DFT results

At the HSEsol level, AuCu2SbS4 (I-42m) shows a unit-cell volume of 322.0 Å³, a number of atoms in the cell of 16 and a volume per atom of 20.12 Å³.
According to GGA-PBE, Cs2Zn3N2S (P6/mmm) has a unit-cell volume of 245.3 Å³ and a number of atoms in the cell of 8.
According to GFN1-xTB (tight binding), Sn5Ge4Si (Imm2) has a unit-cell volume of 562.0 Å³ and a number of formula units Z of 2.
According to PBEsol+D3, Tl2SnTe (I-42d) has a unit-cell volume (16 atoms) of 588.3 Å³.
According to SevenNet-0 (machine-learned potential), TaMo2W6 (Imm2) has a unit-cell volume of 294.2 Å³ and a number of formula units Z of 2.
According to r²SCAN, TaPt5Be (P4/mmm) has a unit-cell volume (7 atoms) of 103.4 Å³.
According to r2SCAN+rVV10, rutile-type vanadium(II) fluoride has a unit-cell volume (6 atoms) of 73.50 Å³ and a volume per atom of 12.25 Å³.
At the GGA-PBE level, LiCu3Si2 (P-3m1) shows a unit-cell volume of 177.0 Å³ and a number of formula units Z of 2.